Computed values

r2SCAN gives EuNiGe (P21/c) an energy above hull of 0.0 meV/atom, a cohesive energy of 4.20 eV/atom, a states at Fermi level of 0.57 per eV per atom, an unenhanced Sommerfeld coefficient of 4.02 mJ/(mol K²) and a density of 7.74 g/cm³.

r2SCAN predicts that HfTaAlC (P-6m2, hexagonal) has an energy above hull of 33 meV/atom, a cohesive energy of 7.07 eV/atom, a states at Fermi level of 0.33 per eV per atom, an unenhanced Sommerfeld coefficient of 3.08 mJ/(mol K²), a density of 10.85 g/cm³ and a formation energy with spin-orbit coupling of -0.697 eV/atom.

r2SCAN gives MgPd3As2 (C2/m, monoclinic) an energy above hull of 63 meV/atom, a cohesive energy of 3.75 eV/atom, a states at Fermi level of 0.32 per eV per atom, an unenhanced Sommerfeld coefficient of 4.50 mJ/(mol K²) and a density of 7.97 g/cm³.

r2SCAN predicts that Ta5VPt2 (P-4m2, tetragonal) has an energy above hull of 8 meV/atom, a cohesive energy of 7.43 eV/atom, a states at Fermi level of 0.82 per eV per atom, an unenhanced Sommerfeld coefficient of 15.36 mJ/(mol K²), a density of 16.7 g/cm³ and a formation energy with spin-orbit coupling of -0.473 eV/atom.

r2SCAN predicts that Sc2Ni2Ag (P4/mbm, tetragonal) has an energy above hull of 38 meV/atom, a cohesive energy of 4.43 eV/atom, a states at Fermi level of 0.74 per eV per atom, an unenhanced Sommerfeld coefficient of 8.70 mJ/(mol K²) and a density of 6.45 g/cm³.

r2SCAN gives La2Au4Ga3Ge (P-4m2) an energy above hull of 23 meV/atom, a cohesive energy of 4.12 eV/atom, a states at Fermi level of 0.46 per eV per atom, an unenhanced Sommerfeld coefficient of 10.9 mJ/(mol K²), a density of 10.7 g/cm³ and a formation energy with spin-orbit coupling of -0.747 eV/atom.

r2SCAN predicts that LaCo2Si (R-3m, rhombohedral) has an energy above hull of 99 meV/atom, a cohesive energy of 4.89 eV/atom, a states at Fermi level of 0.78 per eV per atom, an unenhanced Sommerfeld coefficient of 7.40 mJ/(mol K²) and a density of 6.38 g/cm³.

r2SCAN gives Zr2Ni7 (C2/m) an energy above hull of 0.0 meV/atom, a cohesive energy of 5.29 eV/atom, a states at Fermi level of 0.79 per eV per atom, an unenhanced Sommerfeld coefficient of 16.74 mJ/(mol K²) and a density of 8.67 g/cm³.